[r2SCAN] (001) Ba2IrO4 surface (I4/mmm), O termination above Ba: surface energy σ = 0.42 J/m^2
[MS1] (001) Pt2GaSi surface (P21/m), 18.7 Å thick layer (remark: doubtful: it includes the strain energy of another functional's geometry): surface energy σ = 1.41 J/m^2
[r2SCAN] MgPo (F-43m), (211) surface: surface energy σ = 0.42 J/m^2
[r2SCAN] (010) Y15RuO16(O2)8 surface (Cm): surface energy σ = 1.33 J/m^2
[SG4] (110) Sc2NiIn2Sn4 surface (Cmmm), 12.4 Å thick layer (remark: doubtful: it includes the strain energy of another functional's geometry): surface energy σ = 1.07 J/m^2
[r2SCAN] (101) Er2Te4O11 surface (C2/c): surface energy σ = 0.38 J/m^2
[r2SCAN] (001) Cr2As surface (P4/nmm), Cr termination above As: surface energy σ = 0.83 J/m^2
[r²SCAN+rVV10] Mg2Cd2Te3Se (C2), (101) surface, ending in Mg2Cd2Te3Se over Mg2Cd2Te3Se: surface energy σ = 0.44 J/m^2
[r2SCAN] smirnite (Bi2O2(TeO3)), (100) slab: surface energy σ = 0.17 J/m^2
[r2SCAN] (01-15) Zr2Nb3Re surface (R-3m): surface energy σ = 2.42 J/m^2
[r2SCAN] (010) Cs2ZnSi surface (Cmcm), 15.5 Å thick layer: surface energy σ = 0.38 J/m^2
[r²SCAN+rVV10] (40-3) InPb3Bi surface (Cm): surface energy σ = 0.47 J/m^2